Simulation summary

Formula, Symmetry, Theory, Result
CaRuO₂S, P4/mmm, PBE, cell volume V 75.51 Å³; number of atoms in the cell 5; volume per atom 15.10 Å³
InGaAlSb₃, Cm, r2SCAN, volume of the conventional unit cell (24 atoms) 745.5 Å³
Na₃AgO₂, Ibam, PBEsol, volume of the unit cell (Z = 4) 347.7 Å³
Pt3Se8, R-3, PBEsol, unit cell volume (hexagonal axes) 639.2 Å³; number of formula units Z 3
CsNaSeO₄, P-3m1, MACE-MPA-0+D3(BJ) (machine-learned potential), unit cell volume (Z = 2) 247.6 Å³
ordered Sn₀.₅Ge₀.₅Se₂, Cmmm, HSEsol, unit-cell volume (12 atoms) 297.7 Å³; volume per atom 24.81 Å³
Cs3Cd2Cl2F5, I4/mmm, r2SCAN, unit cell volume (24 atoms) 544.3 Å³
Zr₂Hg₃Ge₂Te₂, I4/mmm, r2SCAN, unit cell volume (Z = 2) 441.9 Å³; volume per atom 24.55 Å³